Calculated properties

Within r2SCAN+U, Ti$_{3}$O$_{5}$ (space group Cmc2$_{1}$) is found to have a unit cell volume (32 atoms) of 379.8 Å³ and a volume per atom of 11.87 Å³.

ordered BeS$_{0.2}$Se$_{0.8}$ (space group R3m) was studied in r2SCAN-L, where its unit cell volume (hexagonal axes) equals 498.5 Å³ and its number of atoms in the cell equals 30.

SnPSe (space group Pnna) was studied in rev-vdW-DF2, where its unit cell volume equals 657.0 Å³ and its number of atoms in the cell equals 24.

Within r2SCAN+D3(BJ), AlSeCl (space group P3m1) is found to have a unit cell volume of 77.41 Å³ and a number of formula units Z of 1.